DFT results

With r²SCAN+U, we obtain for BiNiSbO6 [P42nm] (T = 300 K) a median free path (heat carriers) of 75 nm, a median speed (heat carriers) of 3.1 km/s and a median lifetime (heat carriers) of 21 ps.

With r²SCAN+rVV10, we obtain for K2MgNp2S6 [C2/m] a mean Bader charge (K) of 0.82 e, a mean Bader charge (Mg) of 1.71 e, a mean Bader charge (Np) of 2.05 e and a mean Bader charge (S) of -1.24 e.